Simulation summary

DFT (r2SCAN) gives a rock-salt zinc oxide(210) slab (terminated by ZnO over ZnO, from the bulk band edges) a valence band maximum below the vacuum level of 5.40 eV. Experimentally, ZnO (P63mc) has a surface ionisation energy of 7.82 eV (photoemission threshold).

DFT (r2SCAN) gives a TaBr4Cl(01-1) slab (P-1, no. 2) a valence band maximum below the vacuum level of 7.24 eV.

DFT (r2SCAN) gives a Zn3Mn3O8(001) slab (C2/m, no. 12) (terminated by half a layer of Mn over Zn, from the bulk band edges) a valence band maximum below the vacuum level of 3.40 eV.

hybrid DFT (HSE06) gives a ZnIn2SnSb4(110) slab (I-42m, no. 121) (terminated by ZnSnSb2 over Sb, from the bulk band edges) a valence band maximum below the vacuum level of 4.84 eV.